Computed values

r2SCAN meta-GGA gives Sc2BC2 (I4/mmm) a r2SCAN logarithmically averaged phonon energy ħω_log of 42.6 meV and a λ_ep⟨(ħω)²⟩ with the r²SCAN functional of 962 meV². r2SCAN meta-GGA gives Ru3Al2Si (Cmmm) a r2SCAN logarithmically averaged phonon energy ħω_log of 22.9 meV and a λ_ep⟨(ħω)²⟩ with the r²SCAN functional of 227 meV². r2SCAN meta-GGA gives Ti3Nb2CN4 (P-3m1) a r2SCAN logarithmically averaged phonon energy ħω_log of 31.5 meV, a London magnetic penetration depth of the defect-free crystal from r2SCAN of 65 nm, a ξ_clean (r²SCAN) of 135 nm, a Fermi-surface variation of the superconducting energy gap Δ calculated with r2SCAN of 55 % and a λ_ep⟨(ħω)²⟩ with the r²SCAN functional of 817 meV². r2SCAN meta-GGA gives HoMgRuH6 (F-43m) a r2SCAN logarithmically averaged phonon energy ħω_log of 28.5 meV, a London magnetic penetration depth of the defect-free crystal from r2SCAN of 116 nm, a ξ_clean (r²SCAN) of 5 nm, a Fermi-surface variation of the superconducting energy gap Δ calculated with r2SCAN of 26 %, a λ_ep⟨(ħω)²⟩ with the r²SCAN functional of 7444 meV² and a thermodynamic critical field μ₀H_c(T = 0 K) of 395 mT. r2SCAN meta-GGA predicts that ZrMoN (P4/nmm) has a r2SCAN logarithmically averaged phonon energy ħω_log of 28.2 meV, a London magnetic penetration depth of the defect-free crystal from r2SCAN of 48 nm, a ξ_clean (r²SCAN) of 329 nm, a Fermi-surface variation of the superconducting energy gap Δ calculated with r2SCAN of 75 % and a λ_ep⟨(ħω)²⟩ with the r²SCAN functional of 613 meV². r2SCAN meta-GGA predicts that rock-salt ScSe (Fm-3m) has a r2SCAN logarithmically averaged phonon energy ħω_log of 8.0 meV, a London magnetic penetration depth of the defect-free crystal from r2SCAN of 51 nm, a ξ_clean (r²SCAN) of 31 nm and a Fermi-surface variation of the superconducting energy gap Δ calculated with r2SCAN of 62 %.